First-principles data

According to HSE06, MgHfIrIn [F-43m] (remark: without LO-TO splitting) has a top optical phonon of 293 cm⁻¹.

According to r2SCAN+rVV10, rhombohedral InZr4Se8 [R-3m, rhombohedral] has a plasma frequency of 1.98 eV, a rms Fermi velocity of 3.53 ×10⁵ m/s, a resistivity times mean free path of 46.7 ×10⁻¹⁶ Ω m², a lowest plasma frequency of 0.75 eV, a highest plasma frequency of 2.36 eV and a resistivity times mean free path along best axis of 33.2 ×10⁻¹⁶ Ω m².

At the PBEsol level, Cs2RbKCl3F [Pm] shows a mean electron mass of 0.44 electron masses.

According to r²SCAN, a MgIr2 contact on α-Ga2O3(0001) has an interface energy of -0.07 J/m².